Simulation summary

derived from AMSET without the carriers' screening of phonons (r2SCAN's bands fitted to HSE06's, with spin-orbit coupling), and from the phonons' Boltzmann equation (r2SCAN+rVV10) run on trigonal PoSe2 in #164, temperature: 300 finished: peak p-type ZT at 600 K with the lattice thermal conductivity scaled from 300 K = 0.65
derived from AMSET without the carriers' screening of phonons (r2SCAN's bands fitted to HSE06's, with spin-orbit coupling), and from the phonons' Boltzmann equation (r2SCAN) run on monoclinic Mg2Ge2As3P in #5 finished: peak p-type ZT at 600 K with the lattice thermal conductivity scaled from 300 K = 0.158
derived from AMSET without the carriers' screening of phonons (r2SCAN's bands fitted to HSE06's, with spin-orbit coupling), and from the phonons' Boltzmann equation (r2SCAN) run on orthorhombic LiZr2N3 in #63 finished: peak p-type ZT at 600 K with the lattice thermal conductivity scaled from 300 K = 0.096